First-principles data

We ran HSE06 on the niobium lead silicide Nb10PbSi (C2/m) and found that its unit-cell volume is 429.8 Å³, its number of formula units Z is 2 and its volume per atom is 17.91 Å³.
We ran r2SCAN on Th3Co3SnPb2 intermetallic (Amm2) and found that its cell volume V is 390.3 Å³ and its number of formula units Z is 2.
When the vanadium molybdenum oxide V2Mo2O11 (P-1) is calculated with r2SCAN+rVV10, the unit cell volume is 380.1 Å³, the number of atoms in the cell is 30 and the volume per atom is 12.67 Å³.
We ran HSE06 on Cs1 F6 Sb1 (P63/mmc) and found that its unit-cell volume (16 atoms) is 473.6 Å³.